DFT results

Q: What does GGA-PBEsol give for SnSSe (space group I212121)?
A: The unit cell volume (Z = 4) is 347.5 Å³ and the volume per atom is 28.96 Å³.

Q: What does r2SCAN+U give for Ba$_{2}$CoGeO$_{6}$ (space group C2)?
A: The unit cell volume is 549.2 Å³ and the number of atoms in the cell is 40.

Task: estimate the PET-OMAD-S (machine-learned potential) result for BeSe (space group P42/mnm).
Answer: unit cell volume (Z = 4) 141.6 Å³

Task: estimate the r2SCAN+U result for CrTa$_{16}$Mo$_{7}$O$_{48}$ (space group Cm).
Answer: unit cell volume 1709 Å³, number of formula units Z 2 and volume per atom 11.87 Å³

Q: What does r²SCAN give for In$_{2}$Al$_{5}$As$_{6}$P (space group R3m)?
A: The unit cell volume (hexagonal axes) is 1009 Å³ and the number of formula units Z is 3.

Task: estimate the r²SCAN result for Hf$_{2}$TiZn$_{5}$ (space group I4/mmm).
Answer: unit cell volume (Z = 2) 255.8 Å³

Q: What does r²SCAN give for SnHf$_{3}$CGe$_{3}$ (space group P3m1)?
A: The unit cell volume (8 atoms) is 198.2 Å³ and the volume per atom is 24.77 Å³.

Task: estimate the r2SCAN+rVV10 result for Hg$_{3}$RuS$_{2}$F$_{6}$ (space group P$\bar{3}$m1).
Answer: unit cell volume 219.0 Å³ and number of formula units Z 1